Computed values

At the r²SCAN+U level, the scandium vanadium fluoride ScVF6 (space group Fm-3m) shows a conventional cell volume of 492.8 Å³ and a number of formula units Z of 4.